| Crystal | Symmetry | System | Theory | Remark | Result |
|---|---|---|---|---|---|
| Cu4CdZnSn2S8 | P-42m | - | DFT (r2SCAN) | - | calculated E_gap 0.31 eV |
| SrSnS2 (strontium tin sulfide) | Cm | conduction electrons | r2SCAN with spin–orbit coupling | The undoped crystal's own electrons and holes change the coefficient by 10 μV/K or more up to 10¹⁸ per cm³ at 900 K, and the second set's often at heavier doping and lower temperature too. Those values hang on the gap, and on giving electrons and holes the same relaxation time. r2SCAN usually makes a gap too narrow. HSE06 gives these bands a gap of 0.82 eV | maximum PF/τ at 900 K with a Seebeck coefficient of at least 100 μV/K in magnitude 28 ×10¹⁰ W/(m K² s) |
| BaPa2S6 (barium protactinium sulfide) | P-31m | - | r2SCAN+rVV10 | - | energy spacing of the two uppermost valence bands 0.33 eV |
| PtSnSi | R-3m | - | DFT (PBEsol) | - | elastic shear modulus 24 GPa; E-modulus 67 GPa |
| RbHgGa2I8 (rubidium mercury gallium iodide) | P-3 | - | r2SCAN+rVV10 | - | d_NN(Ga–I) 2.55 angstrom; d_NN(Hg–I) 3.22 angstrom; d_NN(Rb–I) 4.20 angstrom |
| C8H22I4N2Pb | P21/c | - | r2SCAN+rVV10 | - | Pb 6p electron count per atom (filled states) 1.6; occupied Pb 6p band centre relative to the VBM -3.18 eV; C 2p electron count per atom (filled states) 3.1; occupied C 2p band centre relative to the VBM -5.08 eV; I 5p electron count per atom (filled states) 5.5; occupied I 5p band centre relative to the VBM -1.28 eV |
| Ta-W-Rh-Ni compound TaWRh4Ni2 | P1 | - | PET-OMat-S (machine-learned potential) | - | frequency of the highest optical mode at Γ in the computed cell 267.1 1/cm; configurational energy (Amm2 ordering taken as zero) 3.028 meV atom⁻¹ |
| Rb3K3Te2F2 | Fmmm | - | r2SCAN+D3(BJ)-ATM | - | calculated E_gap 2.88 eV |
| Sb2Se2S | R-3m | p-type carriers | HSE06 with spin–orbit coupling | - | S at carrier concentration 1e+18 cm⁻³ and T = 300 K 252 uV/K; S at carrier concentration 1e+19 cm⁻³ and T = 300 K 111 uV/K; S at carrier concentration 1e+20 cm⁻³ and T = 300 K 76 uV/K |
| CsLiFeS2 (cesium lithium iron sulfide) | Cmme | - | hybrid DFT (HSE06) | - | calculated minimum direct band gap 2.14 eV |
| Ba-Pd-Al compound Ba3Pd4Al2 | C2/m | - | DFT (r2SCAN) | - | average atomic basin volume of barium from Bader analysis 28.8 Å^3; average atomic basin volume of palladium from Bader analysis 28.9 Å^3; average atomic basin volume of aluminum from Bader analysis 15.4 Å^3 |
| Hf-V-Mn compound HfV4Mn5 | P4/mmm | - | DFT (r2SCAN) | - | CIELAB lightness 74; a* value 2; CIELAB b* -1; C*_ab 2 |
| CoAl (110) deposited on HfC (001) | - | - | r2SCAN+rVV10 | - | work of separation W_sep 2.69 J m⁻²; interfacial work of adhesion (bounded above by 2γ of the metal) 2.69 J m⁻²; equilibrium contact angle 89.7 deg; equilibrium interface separation d_eq 2.15 angstrom |
| Zr3Pd4Bi2Sb2 (zirconium palladium bismuth antimonide) | I-42m | (101) surface plane, Pd termination above ZrSb, from the bulk band edges | hybrid DFT (HSE06) | - | E_vac − E_CBM 3.67 eV |
| Mo2OCl8 | C2/m | - | hybrid DFT (HSE06) | - | largest absolute integrated magnetization in any Mo atomic sphere 0.51 μ_B; largest absolute integrated magnetization in any O atomic sphere 0.21 μ_B |
| VIr3/4H-SiC (000-1) metal-semiconductor junction | - | - | DFT (r2SCAN) | - | interfacial energy per unit area (γ_int) 1.32 J m⁻² |